## tetragonal cesium zinc tin telluride Cs$_{2}$ZnSnTe$_{4}$ [I$\bar{4}$2m, tetragonal]
r²SCAN+rVV10 results
conventional cell volume: 600.8 Å³
number of formula units Z: 2
volume per atom: 37.55 Å³

## hexagonal NaAlNH [P6$_{3}$mc, hexagonal]
PET-OMat-S (machine-learned potential) results
unit cell volume: 92.72 Å³
number of atoms in the cell: 8

## rhombohedral C$_{6}$H$_{18}$B$_{3}$Cl$_{6}$N$_{3}$Ge$_{3}$ [R3c, rhombohedral]
HSE06+D3(BJ) results
volume of the conventional unit cell (hexagonal axes, Z = 6): 3055 Å³
volume per atom: 13.06 Å³

## rhombohedral scandium cobalt germanide ScCo$_{4}$Ge$_{6}$ [R$\bar{3}$m, rhombohedral]
r²SCAN results
cell volume (hexagonal axes): 470.2 Å³
number of formula units Z: 3

## trigonal cesium molybdenum bromide Cs$_{2}$MoBr$_{6}$ [P$\bar{3}$m1, trigonal]
r²SCAN results
unit cell volume: 315.0 Å³
number of formula units Z: 1
volume per atom: 35.00 Å³

## monoclinic As$_{2}$SeSCl$_{2}$ [Pm, monoclinic]
LDA results
unit cell volume: 133.1 Å³
number of atoms in the cell: 6
volume per atom: 22.19 Å³

## tetragonal potassium magnesium cadmium phosphide K$_{2}$MgCdP$_{2}$ [P$\bar{4}$m2, tetragonal]
PET-OMAD-S (machine-learned potential) results
volume of the conventional unit cell: 147.6 Å³
number of formula units Z: 1

## trigonal Ru-Rh-Pt compound Ru$_{3}$RhPt$_{2}$ [P3m1, trigonal]
r²SCAN results
volume of the conventional unit cell: 85.08 Å³
number of atoms in the cell: 6

## triclinic strontium yttrium manganese sulfide SrYMnS$_{4}$ [P$\bar{1}$, triclinic]
r²SCAN results
unit cell volume (14 atoms): 327.5 Å³
volume per atom: 23.39 Å³

## rock-salt tin monoselenide [Fm$\bar{3}$m, cubic]
LDA results
conventional cell volume: 210.0 Å³
number of atoms in the cell: 8
volume per atom: 26.25 Å³

## rhombohedral Sb$_{2}$Te$_{3}$ (antimony(III) telluride) [R$\bar{3}$m, rhombohedral]
SevenNet-0+D3(BJ) (machine-learned potential) results
volume of the unit cell (hexagonal axes): 470.2 Å³
number of atoms in the cell: 15

## SrIr3Ga2 [P6/mmm]
PBEsol results
unit cell volume (6 atoms): 104.6 Å³

## YMgSi [Pnma]
r²SCAN results
volume of the conventional unit cell: 258.8 Å³
number of formula units Z: 4
volume per atom: 21.57 Å³

## orthorhombic thorium hafnium nitride ThHf$_{2}$N$_{4}$ [Cmcm, orthorhombic]
r²SCAN results
cell volume V (Z = 4): 372.1 Å³

## tetragonal calcium platinum arsenide CaPt$_{3}$As [P4/nmm, tetragonal]
r²SCAN results
unit cell volume (10 atoms): 185.0 Å³

## tetragonal francium yttrium selenide FrYSe$_{4}$ [P4/nbm, tetragonal]
r²SCAN+rVV10 results
volume of the unit cell (Z = 2): 357.7 Å³

## trigonal scandium zirconium nitride Sc$_{2}$Zr$_{3}$N$_{4}$ [P$\bar{3}$m1, trigonal]
PBEsol results
cell volume V (Z = 1): 115.4 Å³

## orthorhombic Li$_{2}$MgBr$_{2}$Cl$_{2}$ [Cmmm, orthorhombic]
TM results
conventional cell volume: 287.8 Å³
number of formula units Z: 2

## TiO2 [C2/m]
PBEsol results
unit cell volume: 195.8 Å³
number of formula units Z: 6

## PdCo2S4 [Fd-3m]
r²SCAN results
unit cell volume: 866.1 Å³
number of formula units Z: 8

## orthorhombic InGaNAs [Pmn2$_{1}$, orthorhombic]
PET-OMat-S (machine-learned potential) results
cell volume V (Z = 2): 155.5 Å³

## Ni2Cu [P-3m1]
revTPSS results
volume of the unit cell (3 atoms): 31.77 Å³

## cubic W-Ru-Al compound WRu$_{2}$Al [Fm$\bar{3}$m, cubic]
PBEsol results
cell volume (Z = 4): 223.8 Å³

## Zr3C2Sb [P63/mmc]
r²SCAN results
conventional cell volume (12 atoms): 195.8 Å³